BaCaRuAlO6 [F-43m] by r2SCAN meta-GGA (remark: not the ground state; doubtful: the cell and its end members may not have kept one structure) => mixing energy relative to Ba$_2$RuAlO$_6$ and Ca$_2$RuAlO$_6$ in the Fm$\bar{3}$m structure 24.40 meV per atom